Simulation summary

AgInBi (Imm2)
functional: DFT (PBEsol)
conventional cell volume (Z = 2): 143.9 Å³

BaMg2Sb2O8 (R-3)
functional: r²SCAN+D3(BJ)-ATM
unit cell volume (hexagonal axes, Z = 3): 544.5 Å³
volume per atom: 13.96 Å³

ScTiZr6 (P-6m2)
functional: r2SCAN meta-GGA
unit-cell volume (8 atoms): 181.9 Å³

Ga2SbBi (R3m)
functional: PET-OMat-S (machine-learned potential)
cell volume V (hexagonal axes, Z = 3): 382.8 Å³
volume per atom: 31.90 Å³

PtAl2 (P-3m1)
functional: MACE-MPA-0 (machine-learned potential)
volume of the conventional unit cell (3 atoms): 47.59 Å³

IrNi3Si8 (Cmmm)
functional: DFT (PBEsol)
cell volume (Z = 2): 326.5 Å³

YHTe2 (P21/m)
functional: rVV10
unit-cell volume: 237.7 Å³
number of atoms in the cell: 8

ThRhAlSi (Cmcm)
functional: r2SCAN meta-GGA
conventional cell volume: 308.2 Å³
number of formula units Z: 4
volume per atom: 19.26 Å³

fcc Ag
functional: DFT (PBEsol)
cell volume (4 atoms): 66.67 Å³

Ti5ZnAl4 (P4/mmm)
functional: DFT (PBEsol)
volume of the conventional unit cell (Z = 1): 155.8 Å³

W2Ni (Fm-3m)
functional: DFT (PBEsol)
volume of the conventional unit cell (Z = 4): 186.4 Å³
volume per atom: 15.54 Å³

NaV3O6 (P63/m)
functional: r2SCAN meta-GGA
volume of the unit cell: 210.8 Å³
number of atoms in the cell: 20